When Ba₃Sc₄O₉ (barium scandium oxide) (R3̄m) (gap: G0W0) is calculated with MPB, on r2SCAN with the gap of G₀W₀@r2SCAN, the shortest wavelength with anomalous dispersion in a waveguide is 581 nm.